Sr2TiO4 (001) with a Rh (111) overlayer
functional: r2SCAN+rVV10
interfacial distance: 2.40 angstrom

SnO2 (110) with a Bi (0001) overlayer
functional: r2SCAN+rVV10
interfacial distance: 2.06 angstrom

CuZn(110) on YF3(111) (β-YF3 structure)
functional: r2SCAN+rVV10
interfacial distance: 2.07 angstrom

CaZrO3 (001) with an Ir (001) overlayer
functional: r2SCAN+rVV10
interfacial distance: 2.02 angstrom

LaScO3 (001) with a Nb (110) overlayer
functional: r2SCAN+rVV10
interfacial distance: 1.85 angstrom

Al(111) on CeO2(110) (fluorite structure)
functional: r2SCAN+rVV10
interfacial distance: 1.35 angstrom

YF3 (010) with an Os (0001) overlayer
functional: r2SCAN+rVV10
interfacial distance: 2.19 angstrom